First-principles data

According to HSE06+BSE, Cl1 Na3 O4 Te1 (P$\bar{4}$3m) has a binding energy E$_b$ of the lowest-energy direct exciton of 2.282 eV and a lowest optically allowed excitonic transition energy of 3.382 eV.

At the HSE06+BSE level, SrMg2Sb2O8 (R-3) shows a binding energy E$_b$ of the lowest-energy direct exciton of 0.816 eV, a lowest optically allowed excitonic transition energy of 3.014 eV and a BSE refractive index at 589 nm of 1.985.

At the HSE06+BSE level, Ge1 O4 Zr1 (I$\bar{4}$m2) shows a binding energy E$_b$ of the lowest-energy direct exciton of 0.685 eV, a lowest optically allowed excitonic transition energy of 4.470 eV and a BSE refractive index at 589 nm of 2.055.

According to HSE06+BSE, C$_3$H$_6$O (P2$_1$/c) has a binding energy E$_b$ of the lowest-energy direct exciton of 3.871 eV and a lowest optically allowed excitonic transition energy of 3.852 eV.

According to HSE06+BSE, C6H8Ga2O4 (P-1) has a binding energy E$_b$ of the lowest-energy direct exciton of 1.032 eV, a lowest optically allowed excitonic transition energy of 3.475 eV and a BSE refractive index at 589 nm of 1.959.

At the HSE06+BSE level, Ba2 Mg1 Mo1 O6 (Fm$\bar{3}$m) shows a binding energy E$_b$ of the lowest-energy direct exciton of 1.123 eV.

At the G0W0+BSE level, Al1 O4 V1 (Cmcm) shows a binding energy E$_b$ of the lowest-energy direct exciton of 1.284 eV, a lowest optically allowed excitonic transition energy of 4.238 eV and a BSE refractive index at 589 nm of 2.021.

At the HSE06+BSE level, ordered Mg$_{0.8}$Zn$_{0.2}$O (R$\bar{3}$m) (ε$_{biax}$ = -0.8% in the (0001) plane) shows a binding energy E$_b$ of the lowest-energy direct exciton of 0.669 eV and a BSE refractive index at 589 nm of 1.855.

At the HSE06+BSE level, F6 Hg1 W1 (R$\bar{3}$) shows a binding energy E$_b$ of the lowest-energy direct exciton of 1.389 eV and a lowest optically allowed excitonic transition energy of 0.516 eV.

According to HSE06+BSE, wurtzite-derived Mg$_2$PN$_3$ has a binding energy E$_b$ of the lowest-energy direct exciton of 0.594 eV and a BSE refractive index at 589 nm of 2.107.

At the HSE06+BSE level, Ba1 O6 Ta2 (P$\bar{3}$1m) (ε$_{biax}$ = -0.8% in the (0001) plane) shows a binding energy E$_b$ of the lowest-energy direct exciton of 1.212 eV, a lowest optically allowed excitonic transition energy of 4.927 eV and a BSE refractive index at 589 nm of 2.085.

According to G0W0+BSE, C$_{12}$H$_{14}$Cl$_2$N$_2$O$_8$ (P$\bar{1}$) (under 3 GPa) has a binding energy E$_b$ of the lowest-energy direct exciton of 1.047 eV, a lowest optically allowed excitonic transition energy of 5.066 eV and a BSE refractive index at 589 nm of 1.726.

At the HSE06+BSE level, Al2 Hf1 Mg1 O6 (R3) shows a binding energy E$_b$ of the lowest-energy direct exciton of 0.776 eV, a lowest optically allowed excitonic transition energy of 6.205 eV and a BSE refractive index at 589 nm of 1.951.

At the HSE06+BSE level, Al2 F10 Ge1 Pb1 (C2) (at the lattice parameters of PbGeGa$_2$F$_{10}$) shows a binding energy E$_b$ of the lowest-energy direct exciton of 1.631 eV, a lowest optically allowed excitonic transition energy of 4.810 eV and a BSE refractive index at 589 nm of 1.690.

At the HSE06+BSE level, Mg7 Mn1 O8 (P4/mmm) (uniaxially strained by +0.5% along [110]) shows a binding energy E$_b$ of the lowest-energy direct exciton of 0.852 eV, a R at 589 nm of 7.768 % and a refractive index at a wavelength of 589 nm of 1.773.

At the HSE06+BSE level, C1 I1 N1 (R3m) (under 2 GPa) shows a binding energy E$_b$ of the lowest-energy direct exciton of 1.326 eV, a lowest optically allowed excitonic transition energy of 4.253 eV and a BSE refractive index at 589 nm of 2.135.

At the HSE06+BSE level, hexagonal Gd$_2$O$_3$ (P$\bar{3}$m1) (remark: doubtful) shows a binding energy E$_b$ of the lowest-energy direct exciton of 0.786 eV and a BSE refractive index at 589 nm of 2.098. As measured, Gd2O3 (C, Ia-3) has a refractive index of 1.977 (at 589 nm).

At the HSE06+BSE level, C$_6$H$_{16}$B$_2$Cl$_4$N$_2$ (P$\bar{1}$) shows a binding energy E$_b$ of the lowest-energy direct exciton of 1.708 eV, a lowest optically allowed excitonic transition energy of 6.196 eV and a BSE refractive index at 589 nm of 1.726.

At the HSE06+BSE level, C1 Li1 N1 (Pnma) shows a binding energy E$_b$ of the lowest-energy direct exciton of 3.450 eV, a lowest optically allowed excitonic transition energy of 3.956 eV and a BSE refractive index at 589 nm of 1.516.

At the HSE06+BSE level, CsTiO6Cl (P312) (-2.4% biaxial strain in the (0001) plane) shows a binding energy E$_b$ of the lowest-energy direct exciton of 1.125 eV.

At the HSE06+BSE level, Be1 C1 N2 (I$\bar{4}$m2) shows a binding energy E$_b$ of the lowest-energy direct exciton of 1.213 eV and a BSE refractive index at 589 nm of 2.004.

At the HSE06+BSE level, Cs3 S2 Se2 Ta1 (Fmm2) shows a binding energy E$_b$ of the lowest-energy direct exciton of 1.321 eV and a lowest optically allowed excitonic transition energy of 2.372 eV.